Crystal  Space group  Theory  Result
Sr2TaN3  Cmc21, orthorhombic  r²SCAN  cell volume V 451.4 Å³; number of atoms in the cell 24
Sr2MgPbS4  P2/m, monoclinic  LDA  unit cell volume 190.6 Å³; number of atoms in the cell 8